First-principles data

We ran r2SCAN on Ca2Pd4InSn3 (space group P-4m2) and found that its resistivity–mean free path product along the worst axis is 22.7 ×10⁻¹⁶ Ω m².
When Y2AuIn8 (space group P4/mmm) is calculated with r2SCAN, the resistivity–mean free path product along the worst axis is 25.4 ×10⁻¹⁶ Ω m².
When WNb2 (space group #139) is calculated with r2SCAN, the resistivity–mean free path product along the worst axis is 8.26 ×10⁻¹⁶ Ω m².
When Pd4Zr3Ge2Si2 (space group #71) is calculated with r2SCAN, the resistivity–mean free path product along the worst axis is 149 ×10⁻¹⁶ Ω m².
We ran r2SCAN on NiY2Ge4 (space group #38) and found that its resistivity–mean free path product along the worst axis is 34.8 ×10⁻¹⁶ Ω m².
We ran r2SCAN on AgRu2Zr3 (space group #123) and found that its resistivity–mean free path product along the worst axis is 33.0 ×10⁻¹⁶ Ω m².
When Ag2ICl2 (space group #71) is calculated with r2SCAN+rVV10, the resistivity–mean free path product along the worst axis is 362 ×10⁻¹⁶ Ω m².
We ran r2SCAN on Ni2Pd6Pt (space group C2/m) and found that its resistivity–mean free path product along the worst axis is 13.6 ×10⁻¹⁶ Ω m² and its current spin polarization is 40 %.
We ran r2SCAN on Ca8Pt2Ge (space group Cm) and found that its resistivity–mean free path product along the worst axis is 101 ×10⁻¹⁶ Ω m².
We ran r2SCAN on Pd8Y (space group #139) and found that its resistivity–mean free path product along the worst axis is 10.8 ×10⁻¹⁶ Ω m².
When Sc3Te4 (space group #65) is calculated with r2SCAN+rVV10, the resistivity–mean free path product along the worst axis is 31.1 ×10⁻¹⁶ Ω m².
We ran r2SCAN on PtIrCr2 (space group #25) and found that its resistivity–mean free path product along the worst axis is 15.3 ×10⁻¹⁶ Ω m².
We ran r2SCAN on Ta3B2As (space group P63/mmc) and found that its resistivity–mean free path product along the worst axis is 48.0 ×10⁻¹⁶ Ω m².
When Ga3RhYGe (space group #107) is calculated with r2SCAN, the resistivity–mean free path product along the worst axis is 49.5 ×10⁻¹⁶ Ω m².
We ran r2SCAN on Pt2Ca2Sr3 (space group #12) and found that its resistivity–mean free path product along the worst axis is 71.7 ×10⁻¹⁶ Ω m².
We ran r2SCAN on Ir2MgSc8 (space group #12) and found that its resistivity–mean free path product along the worst axis is 55.0 ×10⁻¹⁶ Ω m².
When ReMgSr2N4 (space group #11) is calculated with r2SCAN, the resistivity–mean free path product along the worst axis is 558 ×10⁻¹⁶ Ω m².
We ran r2SCAN on LiNdGe2 (space group Pnma) and found that its resistivity–mean free path product along the worst axis is 50.4 ×10⁻¹⁶ Ω m².
We ran r2SCAN on ZnCuBaSi2 (space group #119) and found that its resistivity–mean free path product along the worst axis is 17.4 ×10⁻¹⁶ Ω m².
When NbTi3Hf4 (space group #25) is calculated with r2SCAN, the resistivity–mean free path product along the worst axis is 23.6 ×10⁻¹⁶ Ω m².
When CaLa5In6 (space group Cmmm) is calculated with r2SCAN, the resistivity–mean free path product along the worst axis is 34.7 ×10⁻¹⁶ Ω m².
When InRhNb (space group #194) is calculated with r2SCAN, the resistivity–mean free path product along the worst axis is 17.9 ×10⁻¹⁶ Ω m².
We ran r2SCAN on AuNi4La2Si3 (space group #115) and found that its resistivity–mean free path product along the worst axis is 27.0 ×10⁻¹⁶ Ω m².
We ran r2SCAN on ZnNb2Hf2 (space group #139) and found that its resistivity–mean free path product along the worst axis is 21.0 ×10⁻¹⁶ Ω m².